First-principles data

La3In2Ga [P-3m1, No. 164] by PBEsol => unit cell volume 169.5 Å³, number of formula units Z 1, volume per atom 28.26 Å³
FeCo4Pd5PtCu [Pm, No. 6] by HSE06 (remark: doubtful: the cell isn't fully relaxed) => volume of the unit cell 168.7 Å³, number of formula units Z 1
NdIrP [I41md] by r2SCAN => volume of the unit cell (Z = 4) 238.6 Å³
NiAs-type niobium monosulfide [P63/mmc, No. 194] by r2SCAN => unit cell volume 62.39 Å³, number of atoms in the cell 4, volume per atom 15.60 Å³